Computed values

With r²SCAN, we obtain for K3CoGe2O7 (#15) (remark: another spin order may be lower) a total magnetic moment of 4.00 μB/formula unit.